At the HSE06+SOC level, Ge3Se2S in C2/m shows an intrinsic conductivity normalised by the scattering time τ along the axis of highest σ at 300 K of 0.042 ×10¹⁸ per Ω m s, an intrinsic conductivity normalised by the scattering time τ along the axis of highest σ at 600 K of 0.74 ×10¹⁸ per Ω m s, an intrinsic conductivity normalised by the scattering time τ along the axis of highest σ at 900 K of 2.6 ×10¹⁸ per Ω m s, an undoped electrical conductivity over relaxation time along the second principal axis at 300 K of 0.040 ×10¹⁸ per Ω m s, an undoped electrical conductivity over relaxation time along the second principal axis at 600 K of 0.74 ×10¹⁸ per Ω m s and an undoped electrical conductivity over relaxation time along the second principal axis at 900 K of 2.6 ×10¹⁸ per Ω m s. At the DFT-HSE06 level, RhSi$_{3}$Tb in I4mm shows an intrinsic electrical conductivity in the a direction divided by the relaxation time at 300 K of 490 ×10¹⁸ per Ω m s, an intrinsic electrical conductivity in the a direction divided by the relaxation time at 600 K of 490 ×10¹⁸ per Ω m s, an intrinsic electrical conductivity in the a direction divided by the relaxation time at 900 K of 480 ×10¹⁸ per Ω m s, an intrinsic c-axis conductivity normalised by the relaxation time τ at 300 K of 370 ×10¹⁸ per Ω m s, an intrinsic c-axis conductivity normalised by the relaxation time τ at 600 K of 370 ×10¹⁸ per Ω m s and an intrinsic c-axis conductivity normalised by the relaxation time τ at 900 K of 370 ×10¹⁸ per Ω m s. According to HSE06+SOC, Sn4TeS3 in Pm has a σ/τ (undoped, 600 K) of 0.011 ×10¹⁸ per Ω m s and a σ/τ (undoped, 900 K) of 0.16 ×10¹⁸ per Ω m s. At the r2SCAN+SOC level, Bi$_{2}$MgSr$_{2}$ in Cmc2$_{1}$ (remark: The undoped crystal's own electrons and holes change the coefficient by 10 μV/K or more up to 10¹⁸ per cm³ at 600 K and up to 10¹⁹ at 900 K, and the second set's often at heavier doping and lower temperature too. Those values hang on the gap, and on giving electrons and holes the same relaxation time. r2SCAN usually makes a gap too narrow. HSE06 gives these bands a gap of 0.47 eV) shows an intrinsic electrical conductivity in the a direction divided by the relaxation time at 300 K of 5.5e-05 ×10¹⁸ per Ω m s, an intrinsic electrical conductivity in the a direction divided by the relaxation time at 600 K of 0.032 ×10¹⁸ per Ω m s, an intrinsic electrical conductivity in the a direction divided by the relaxation time at 900 K of 0.35 ×10¹⁸ per Ω m s, an undoped electrical conductivity over relaxation time along the b axis at 300 K of 2.1e-05 ×10¹⁸ per Ω m s, an undoped electrical conductivity over relaxation time along the b axis at 600 K of 0.012 ×10¹⁸ per Ω m s and an undoped electrical conductivity over relaxation time along the b axis at 900 K of 0.12 ×10¹⁸ per Ω m s.